Calculated properties

## KSrYCl6 (P-31c)
r2SCAN+rVV10 results
conventional cell volume: 571.7 Å³
number of atoms in the cell: 18

## AsInS2 (#160)
LAK results
conventional cell volume (hexagonal axes, Z = 3): 305.0 Å³

## Ba2Pd4Sn3Bi (#115)
PET-OMat-S (machine-learned potential) results
cell volume: 257.2 Å³
number of atoms in the cell: 10
volume per atom: 25.72 Å³

## InGa3Al2N6 (P3m1)
DFT (PBEsol) results
unit cell volume: 140.5 Å³
number of formula units Z: 1
volume per atom: 11.71 Å³

## K5LiSe3 (#189)
PET-OMat-S (machine-learned potential) results
cell volume V (9 atoms): 327.9 Å³
volume per atom: 36.43 Å³

## CsCl-type AgZn
DFT-LDA results
cell volume V (Z = 1): 29.10 Å³

## HfPdSn (#63)
DFT (PBEsol) results
conventional cell volume (12 atoms): 221.7 Å³

## Na2SO (#157)
SevenNet-0 (machine-learned potential) results
volume of the unit cell: 220.1 Å³
number of formula units Z: 3

## CoCu (#166)
PET-OMat-S (machine-learned potential) results
unit cell volume (hexagonal axes): 135.8 Å³
number of formula units Z: 6

## VMoSi3Ge (Cm)
DFT (PBEsol) results
conventional cell volume: 159.9 Å³
number of atoms in the cell: 12
volume per atom: 13.32 Å³

## BaPbHf2O6 (#123)
DFT (PBE) results
unit cell volume (10 atoms): 145.7 Å³

## CaRu2Si2 (#139)
r2SCAN meta-GGA results
unit cell volume: 168.4 Å³
number of formula units Z: 2

## BaCuPF (#129)
r2SCAN meta-GGA results
cell volume: 154.7 Å³
number of formula units Z: 2

## Ba5As3 (#193)
r2SCAN+rVV10 results
cell volume V (Z = 2): 590.2 Å³

## SrMgS2O8 (P-3m1)
MACE-MPA-0 (machine-learned potential) results
volume of the unit cell (12 atoms): 165.3 Å³

## NaLiSn2Br6 (#146)
MS0 results
volume of the unit cell (hexagonal axes, 30 atoms): 947.4 Å³
volume per atom: 31.58 Å³